DFT results

r²SCAN gives tetragonal P5 Sc1 Zr4 (I4/mmm, #139) a formation energy from the elements of -1.56 eV per atom.